Rh4SiSb3 (space group Pm, monoclinic) / r²SCAN / interband ε2 at 3 eV: 15 / interband ε2 at 5 eV: 12
Sr2ZnGa4Al3 (space group P-4m2, tetragonal) / r²SCAN / interband ε2 at 0.5 eV: 37 / interband ε2 at 0.75 eV: 25 / interband ε2 at 1 eV: 19 / interband ε2 at 1.25 eV: 18 / interband ε2 at 1.5 eV: 20 / interband ε2 at 2 eV: 26
Zr2PTe2 (space group R-3m) / r2SCAN+rVV10 / interband ε2 at 3 eV: 15 / interband ε2 at 5 eV: 6.8
HfTaMoIr (space group F-43m, cubic) / r²SCAN / interband ε2 at 3 eV: 30 / interband ε2 at 5 eV: 12
half-Heusler MgAgAs / r²SCAN / interband ε2 at 0.5 eV: 3.2 / interband ε2 at 0.75 eV: 3.3 / interband ε2 at 1 eV: 3.6 / interband ε2 at 1.25 eV: 4.2 / interband ε2 at 1.5 eV: 5.6 / interband ε2 at 2 eV: 12
ScMgPtGa (space group F-43m, cubic) / r²SCAN / interband ε2 at 0.5 eV: 43 / interband ε2 at 0.75 eV: 63 / interband ε2 at 1 eV: 38 / interband ε2 at 1.25 eV: 16 / interband ε2 at 1.5 eV: 9.5 / interband ε2 at 2 eV: 8.0
IrAgZn4 (space group C2/m, monoclinic) / r²SCAN / interband ε2 at 3 eV: 12 / interband ε2 at 5 eV: 8.5
ScNbRh6 (space group Fm-3m, cubic) / r²SCAN / interband ε2 at 3 eV: 25 / interband ε2 at 5 eV: 9.7
LaMg4Rh (space group Pmma, orthorhombic) / r²SCAN / interband ε2 at 0.5 eV: 92 / interband ε2 at 0.75 eV: 52 / interband ε2 at 1 eV: 42 / interband ε2 at 1.25 eV: 30 / interband ε2 at 1.5 eV: 21 / interband ε2 at 2 eV: 13
CaPtInGa (space group Cmc21, orthorhombic) / r²SCAN / interband ε2 at 0.5 eV: 42 / interband ε2 at 0.75 eV: 25 / interband ε2 at 1 eV: 27 / interband ε2 at 1.25 eV: 23 / interband ε2 at 1.5 eV: 21 / interband ε2 at 2 eV: 15
Ba3AgGa2 (space group Cmmm, orthorhombic) / r²SCAN / interband ε2 at 3 eV: 7.1 / interband ε2 at 5 eV: 4.0
Mo3AlB4 (space group Pmmm, orthorhombic) / r²SCAN / interband ε2 at 3 eV: 17 / interband ε2 at 5 eV: 12
Sc3Ir2Sn3 (space group P-62m, hexagonal) / r²SCAN / interband ε2 at 0.5 eV: 48 / interband ε2 at 0.75 eV: 69 / interband ε2 at 1 eV: 54 / interband ε2 at 1.25 eV: 48 / interband ε2 at 1.5 eV: 26 / interband ε2 at 2 eV: 17
Ag2SbSeS2 (space group Cmc21, orthorhombic) / r2SCAN+rVV10 / interband ε2 at 0.5 eV: 6.6 / interband ε2 at 0.75 eV: 4.9 / interband ε2 at 1 eV: 4.1 / interband ε2 at 1.25 eV: 5.0 / interband ε2 at 1.5 eV: 2.7 / interband ε2 at 2 eV: 2.6
Zr10In3Bi3 (space group P-62m, hexagonal) / r²SCAN / interband ε2 at 3 eV: 12 / interband ε2 at 5 eV: 11
Pt2Sn (space group I4/mmm, tetragonal) / r²SCAN / interband ε2 at 0.5 eV: 26 / interband ε2 at 0.75 eV: 19 / interband ε2 at 1 eV: 11 / interband ε2 at 1.25 eV: 8.6 / interband ε2 at 1.5 eV: 9.4 / interband ε2 at 2 eV: 14
MnPdAu2 (space group I-4m2, tetragonal) / r²SCAN / interband ε2 at 0.5 eV: 32 / interband ε2 at 0.75 eV: 18 / interband ε2 at 1 eV: 17 / interband ε2 at 1.25 eV: 14 / interband ε2 at 1.5 eV: 18 / interband ε2 at 2 eV: 16
Ba3Pd4Bi4 (space group Pmmm, orthorhombic) / r2SCAN+rVV10 / interband ε2 at 3 eV: 9.7 / interband ε2 at 5 eV: 6.4
NaAmO2 (space group I41/amd) / r²SCAN / interband ε2 at 0.5 eV: 9.6 / interband ε2 at 0.75 eV: 9.5 / interband ε2 at 1 eV: 2.8 / interband ε2 at 1.25 eV: 3.3 / interband ε2 at 1.5 eV: 1.7 / interband ε2 at 2 eV: 0.05
Ca2AgSi3 (space group Fmmm, orthorhombic) / r²SCAN / interband ε2 at 3 eV: 14 / interband ε2 at 5 eV: 7.3
ScMgCuGa (space group F-43m) / r²SCAN / interband ε2 at 0.5 eV: 15 / interband ε2 at 0.75 eV: 18 / interband ε2 at 1 eV: 31 / interband ε2 at 1.25 eV: 32 / interband ε2 at 1.5 eV: 18 / interband ε2 at 2 eV: 11
Ba2Pd (space group I41/amd, tetragonal) / r²SCAN / interband ε2 at 3 eV: 6.5 / interband ε2 at 5 eV: 2.2
Pd5AgP (space group P4/mmm, tetragonal) / r²SCAN / interband ε2 at 3 eV: 13 / interband ε2 at 5 eV: 4.7
RbHgSb (space group P63/mmc, hexagonal) / r2SCAN+rVV10 / interband ε2 at 3 eV: 12 / interband ε2 at 5 eV: 3.0
La6As3P2S (space group C2/m, monoclinic) / r2SCAN+rVV10 / interband ε2 at 3 eV: 7.4 / interband ε2 at 5 eV: 7.7
BaLa2Si6 (space group P6/mmm) / r²SCAN / interband ε2 at 3 eV: 10 / interband ε2 at 5 eV: 7.2
NiIn3Sn (space group C2/m, monoclinic) / r²SCAN / interband ε2 at 0.5 eV: 143 / interband ε2 at 0.75 eV: 81 / interband ε2 at 1 eV: 48 / interband ε2 at 1.25 eV: 37 / interband ε2 at 1.5 eV: 37 / interband ε2 at 2 eV: 27
La2Zn (space group I4/mmm, tetragonal) / r²SCAN / interband ε2 at 3 eV: 8.4 / interband ε2 at 5 eV: 4.1
Ce3YN4 (space group Cmmm, orthorhombic) / r²SCAN / interband ε2 at 3 eV: 4.9 / interband ε2 at 5 eV: 4.5
CrNiRuAl (space group F-43m, cubic) / r²SCAN / interband ε2 at 0.5 eV: 52 / interband ε2 at 0.75 eV: 26 / interband ε2 at 1 eV: 34 / interband ε2 at 1.25 eV: 43 / interband ε2 at 1.5 eV: 33 / interband ε2 at 2 eV: 23
Sr3Zn9Al2 (space group Immm) / r²SCAN / interband ε2 at 0.5 eV: 87 / interband ε2 at 0.75 eV: 75 / interband ε2 at 1 eV: 55 / interband ε2 at 1.25 eV: 35 / interband ε2 at 1.5 eV: 30 / interband ε2 at 2 eV: 21
LiYPt2Ge2 (space group P-3m1, trigonal) / r²SCAN / interband ε2 at 0.5 eV: 30 / interband ε2 at 0.75 eV: 29 / interband ε2 at 1 eV: 21 / interband ε2 at 1.25 eV: 12 / interband ε2 at 1.5 eV: 14 / interband ε2 at 2 eV: 10